orthorhombic Ni2SrP4 (#70) was studied in r²SCAN, where its energy below which phonons contribute half of the electrical resistivity at 77 K equals 14 meV.
monoclinic Ru2La2Si2C (#12) (element: C) was studied in r²SCAN, with a core hole, where its average C 1s core-electron binding energy (CEBE) in the core-hole approach equals 283.04 eV and its largest C 1s core-level shift between any two sites equals 0.00 eV.